Computed values

Formula & Space group & Theory & Remark & Total magnetic moment [μB per formula unit] \\
\hline
La1 Ni1 O4 Sr1 & Cmcm & PBE+U & other calculations of this phase find no net moment & 1.00 \\
La3 Sb2 Sr1 & P4/nmm & r²SCAN+rVV10 & the magnetic order is undecided & 1.52 \\
Er3 Hf1 N4 & Cmmm & r²SCAN & 4f moments left out & 0.00 \\
B2 Ge1 Mg1 O6 & C2/c & r²SCAN & - & 0.00 \\
vacancy-ordered double perovskite cesium hexabromoplatinate & - & r²SCAN & - & 0.00 \\
Fe1 Na1 O6 Sn2 & C2/c & PBEsol & not the ground state & 5.0 \\
yttrium oxycarbonate & Cmcm & r²SCAN & - & 0.00 \\
Br6 Li2 Pa1 & P-31c & r²SCAN+rVV10 & - & 1.00 \\
Be1 Pd3 & I-42m & r²SCAN & - & 0.00 \\
Cr1 Mg6 & Fm-3m & r²SCAN & not the ground state & 3.64 \\
Nb$_{7}$Co$_{6}$ mu phase & - & r²SCAN & - & 0.00 \\
Al1 Ba2 Bi1 O6 & Fm-3m & r²SCAN+rVV10 & - & 0.00 \\